Calculated properties

1. ErMoO4F in P21/c, Zr on Er's site, in the growth that favours it most: r2SCAN with HSE06 band edges (remark: further charges may be stable) formation energy with Fermi level at valence band top (charge +1) -3.01 eV, formation energy with Fermi level at valence band top (charge 0) 0.77 eV
2. CaNbF6 in P-1: DFT (r2SCAN) electron mass (at 18° from c) 6.0 m_e, electron mass (at 12° from the normal to the ac plane) 6.1 m_e, electron mass (at 15° from a) 6.4 m_e
3. InAs (111)A [F-43m] on top of MgB4 (100) [Pnma]: r2SCAN+rVV10 work of separation 0.82 J/m², shortest distance across 2.64 Å
4. Y2Sc6C in Fm-3m: DFT (PBEsol) density 3.669 g/cm³, mean distance to the nearest neighbour 2.500 Å, lattice constant a 9.405 Å, mean distance from the C site to its 6 nearest neighbours 2.263 Å
5. NiAsO4 in #109: hybrid DFT (HSE06) electronic permittivity 8.28, refractive index 2.88, birefringence 0.641, reflectance below the gap 0.234, electronic polarisability 9.48 Å³ per formula unit
6. V3WCr2 in #123: DFT (r2SCAN) states at the Fermi level per eV per atom of its element (V 3d) 0.78, states at the Fermi level per eV per atom of its element (W 5d) 0.52, states at the Fermi level per eV per atom of its element (Cr 3d) 0.62
7. KErO2 in #166, temp. 300 K: DFT (r2SCAN) lattice thermal conductivity within one 100 nm grain (a) 9.1 W/(m K), lattice thermal conductivity within one 100 nm grain (b) 9.1 W/(m K), lattice thermal conductivity within one 100 nm grain (c) 2.6 W/(m K)
8. ilmenite-type TiSnO3 in R-3, F on O's site, in the growth that favours it most: r2SCAN+rVV10 with HSE06 band edges (remark: further charges may be stable) formation energy with Fermi level in mid gap 0.47 eV